Calculated properties

formula & space group & case & functional & result & experimental value \\
\hline
K2Te (potassium telluride) & Fm-3m & - & PBEsol & bulk modulus B0 14 GPa & - \\
Tl2ThCl6 (thallium thorium chloride) & Fm-3m & - & r²SCAN & formation energy -1.91 eV per atom & - \\
U2O3(AsO4)(PO4) & I-4m2 & - & r²SCAN & calculated density 4.35 g/cc; cohesive energy (E_coh) 5.80 eV per atom & - \\
Cs2PbSnI6 (cesium lead tin iodide) & Fm-3m & - & Slack's formula on r²SCAN+rVV10's elastic constants & κ_lat at 300 K from Slack's equation 0.7 W/mK & - \\
kalsilite (KAlSiO4) & P63 & - & r²SCAN+rVV10 & calculated density 2.65 g/cc; E_compound − E_competing phases -51 meV/atom; cohesive energy (E_coh) 6.04 eV per atom & density 2.6 g/cm³ (kalsilite) \\
LiAgO2 (lithium silver oxide) & P21/c & - & r²SCAN+rVV10 & calculated density 5.54 g/cc; E_compound − E_competing phases 12 meV/atom; cohesive energy (E_coh) 3.53 eV per atom & - \\
BaFeCoAs2 & I-4m2 & double counting: fixed, kelvin: 600 & PBEsol+DMFT at 600 K with a fixed double counting & relative DMFT spectral weight of the magnetic ions at the poorer gap edge (taken as 0 for no gap or a gap set by a wide band) 0.0 % & - \\
Rb2MgBeF6 (rubidium magnesium beryllium fluoride) & Fm-3m & - & r²SCAN & magnetic moment 0.00 μ_B/atom & - \\
CaAl2ThO6 (calcium aluminum thorium oxide) & Pmn21 & - & PBE & calculated band gap 4.91 eV & - \\
NaGdRu4P4 (sodium gadolinium ruthenium phosphide) & P4/mmm & - & r²SCAN & calculated band gap 0.00 eV & - \\
Ta-W compound TaW7 & Im-3m & - & PBEsol & lowest optical phonon frequency at Γ (imaginary shown as negative) 140.2 cm^-1; electron MFP at 300 K 23.25 nm & - \\
InP (indium phosphide) & - & (111)-plane biaxial strain: +0.75% & PBE & calculated Eg (direct) 0.370 eV & unstrained InP (sphalerite, F-43m): band gap 1.3 eV \\
ordered Na0.5Li0.5RaF3 & Fm-3m & - & r²SCAN+rVV10 & formation energy -3.72 eV per atom & - \\
AuCu3-type LaBi3 & - & - & anisotropic Eliashberg theory in PBEsol, with spin-orbit coupling & anisotropic Eliashberg Tc with SOC 4.9 K & - \\
CaBiBr2 (calcium bismuth bromide) & R-3m & - & HSE06 & calculated smallest direct band-gap energy Eg,dir 1.10 eV & - \\
In2Te5 (indium telluride) & Cmc21 & isolated sheet, 1L & r²SCAN+D3(BJ) & energy of cleavage 0.30 J/m^2 & - \\
half-Heusler LiAlSi & - & (110)-plane biaxial strain: +2%, cell clamped out of plane & MACE-MPA-0 (machine-learned potential) & lowest optical phonon frequency at Γ (imaginary shown as negative) 290.8 cm^-1 & - \\
NaIn2AlF6 (sodium indium aluminum fluoride) & Fm-3m & - & PBE & bulk modulus B0 42 GPa & - \\
LiMgGaTeO6 & R3 & - & HSE06 & formation energy -1.79 eV per atom & - \\
Li5GdBi3 & R-3m & - & PBE & calculated density 6.35 g/cc; E_compound − E_competing phases 57 meV/atom; cohesive energy (E_coh) 2.72 eV per atom; DOS(EF) 0.35 per eV per atom & - \\
Y-Au compound YAu & Pm-3m & at the lattice parameters of LuAu & r²SCAN & density of states within about 0.2 eV of the Fermi energy 0.517 states/eV per atom; average Fermi velocity 6.859 10⁵ m/s; Drude plasma energy ħω_p averaged over directions 5.738 eV; ρ × λ (directional average) 11.61 10⁻¹⁶ Ω m² & - \\
ScIrZn2 & Fm-3m & - & PBEsol & magnetic moment 0.00 μ_B/atom & - \\
TiZr2N3 (titanium zirconium nitride) & I4/mmm & - & PBEsol & bulk resistivity at room temperature 25.5 uOhm cm & - \\
W-Mo-Pt compound WMo2Pt & P4/mmm & - & PBEsol & length of lattice vector a 3.913 Å; lattice parameter c 3.970 Å; calculated density 15.59 g/cc; mean nearest-neighbour distance 2.767 Å & - \\